DFT results

crystal & symmetry & functional & result \\
\hline
Ga4B3P7 & Cm & PET-OMAD-S (machine-learned potential) & volume of the unit cell (28 atoms) 446.3 Å³ \\
MoCo$_3$Si$_4$ & No. 146 & MACE-MPA-0 (machine-learned potential) & unit cell volume (hexagonal axes) 283.4 Å³; number of formula units Z 3 \\
Sr2TiNbS6 & P4/mmm & SevenNet-0 (machine-learned potential) & unit cell volume 219.0 Å³; number of formula units Z 1 \\
Ba3ZnTa2O9 & P-3m1 & MACE-MPA-0 (machine-learned potential) & unit cell volume (Z = 1) 213.8 Å³ \\
LaSc & P4/mmm & PBEsol & volume of the unit cell 57.31 Å³; number of atoms in the cell 2; volume per atom 28.65 Å³ \\
PbSc2B2O7 & R32 & r2SCAN+rVV10 & cell volume (hexagonal axes) 597.2 Å³; number of atoms in the cell 36 \\
GaN & No. 166 & GFN1-xTB (tight binding) & conventional cell volume (hexagonal axes, 12 atoms) 170.5 Å³ \\
MgSiNi$_3$ & No. 221 & PBEsol & unit-cell volume 73.02 Å³; number of atoms in the cell 5 \\